Simulation summary

| formula | symmetry | system | functional | result |
|---|---|---|---|---|
| Zr3Y4O12 | P-1, triclinic | Co_Zr center, site 1a at 0 0 0 | r2SCAN with HSE06 band edges | (1−/0) CTL above the VBM 2.04 eV; (1−/0) CTL below the CBM 3.79 eV |
| Ga2GeO5 | Cmcm | Sb on Ge's site | DD-RSH-CAM | (1−/1+) CTL above the VBM 5.70 eV; (1−/1+) CTL below the CBM 0.41 eV |
| Ni4MnLa2Ge3 | P-4m2, tetragonal | - | r2SCAN meta-GGA | minimum nickel–germanium bond distance d_min 2.41 Å; minimum manganese–nickel bond distance d_min 2.44 Å; minimum lanthanum–nickel bond distance d_min 3.18 Å |
| Sn3SSe3Te2 | P3m1 | on the lattice of Zr3SSe3Te2 | r2SCAN+D3(BJ) | min. optical phonon freq. at Γ (imag. as negative) 18.73 cm^-1 |
| PdTeSe | P2_1/c, monoclinic | -0.8% uniaxial strain along [010] | r2SCAN meta-GGA | density of electronic states g(E) within roughly 0.4 eV on either side of the Fermi level 0.479 states/eV per atom |
| Pt3Ti2S3Se7 | P3m1, trigonal | - | r2SCAN+D3(BJ) | ΔH_f -0.81 eV/atom |
| Zn5Au8Mn | I-4, tetragonal | - | r2SCAN meta-GGA | density of electronic states at ε_F 0.28 per eV per atom |
| Al4Ni5Fe | P4/mmm, tetragonal | - | r2SCAN meta-GGA | worst-axis resistivity scaling figure of merit ρ_0 × λ 11.6 ×10⁻¹⁶ Ω m²; transport spin polarization 26 % |
| C24H18N4O6PdS2 | P-1, triclinic | - | r2SCAN+rVV10 | volume 10.7 Å³ per atom |
| HfCu2Te3 | C2/m, monoclinic | F_Te center, site 4i at 0.42 0 0.64 | r2SCAN with HSE06 band edges | (0/1+) CTL above the VBM 0.49 eV; (0/1+) CTL below the CBM 0.06 eV |
| Ga3PdScY2Ge2 | Amm2, orthorhombic | - | r2SCAN meta-GGA | occupation n_4s per Ga atom 1.1; E_F-referenced center of mass of the occupied Ga 4s partial DOS -6.96 eV; occupation n_4p per Ga atom 2.2; E_F-referenced center of mass of the occupied Ga 4p partial DOS -3.70 eV; occupation n_4s per Ge atom 1.3; E_F-referenced center of mass of the occupied Ge 4s partial DOS -9.14 eV |
| Mn2Se3 | R-3m, rhombohedral | - | r2SCAN+rVV10 | interband contribution to ε_2 at 3 eV 6.0; interband contribution to ε_2 at 5 eV 5.3 |
| PtSSe/HfSe2 bilayer | - | - | r2SCAN+rVV10 | binding energy between the layers 14.4 meV/Å²; interlayer distance d 3.46 Å; interface dipole potential step -0.0334 eV |
| Pt4Rh | I4/m, tetragonal | - | r2SCAN meta-GGA | volume 15.1 Å³ per atom |
| C18H22Cl4N6O4Pt | P-1, triclinic | - | HSE06 hybrid DFT | calculated smallest direct band-gap energy E_g,dir 3.26 eV; calculated band gap with SOC 3.25 eV; calculated minimum direct band gap with spin-orbit coupling 3.25 eV |
| ordered Sr0.5Ca0.5Br | R-3m, rhombohedral | - | HSE06 hybrid DFT | volume 44.1 Å³ per atom |